CaCu2Si2 [No. 139] / r2SCAN+rVV10 / formation enthalpy -0.4 eV per atom
Ba5ZrN4F2(100) slab [No. 38], terminated by half a layer of BaF2 over Ba2N, from the bulk band edges / r²SCAN / surface ionization energy 1.9 eV
layered Li2MnO3 [C2/m] / r2SCAN+U / Li-projected mean phonon frequency 373 cm-1 / Mn-projected mean phonon frequency 352 cm-1 / O-projected mean phonon frequency 469 cm-1
Li6CuB4O10 [No. 2], 600 K / r²SCAN / median MFP of heat-carrying phonons 5.6 nm / median group speed of heat-conducting phonon modes 3.2 km s⁻¹ / median phonon lifetime (heat-carrying modes) 1.4 ps